DFT results

| Compound | Symmetry | Functional | Result |
|---|---|---|---|
| ZrCaO<sub>3</sub> | #148 | MACE-MPA-0 (machine-learned potential) | volume of the conventional unit cell (hexagonal axes) 426.2 Å³; number of atoms in the cell 30; volume per atom 14.21 Å³ |
| SrLa2Sn2As4 | P-3m1 | r2SCAN+rVV10 | volume of the conventional unit cell 257.7 Å³; number of formula units Z 1 |
| AlB2-type CaSi<sub>2</sub> | - | HISS | volume of the conventional unit cell 60.75 Å³; number of formula units Z 1 |
| 2H-AlP | - | r2SCAN+D3(BJ)-ATM | volume of the conventional unit cell 81.44 Å³; number of formula units Z 2 |
| Hg<sub>2</sub>SeTe | #156 | Stillinger-Weber (force field) | volume of the conventional unit cell 123.4 Å³; number of formula units Z 1; volume per atom 30.84 Å³ |
| Ag4Ni3O8 | C2/m | r2SCAN+U | volume of the conventional unit cell (Z = 2) 348.3 Å³; volume per atom 11.61 Å³ |
| SnHgCu<sub>2</sub>SSe<sub>3</sub> | #8 | GGA-PBEsol | volume of the conventional unit cell (16 atoms) 372.2 Å³ |
| IrFe<sub>2</sub>Rh<sub>6</sub>Ti<sub>3</sub> | #12 | PET-OMat-S (machine-learned potential) | volume of the conventional unit cell 336.0 Å³; number of formula units Z 2; volume per atom 14.00 Å³ |